Calculated properties

Task: estimate the PBEsol+D3(BJ) result for Ba2CaSeO6 (space group No. 225).
Answer: volume of the conventional unit cell (Z = 4) 533.2 Å³ and volume per atom 13.33 Å³

Task: estimate the HISS+SOC result for Ni2SnSb (space group No. 187).
Answer: volume of the conventional unit cell (Z = 1) 66.24 Å³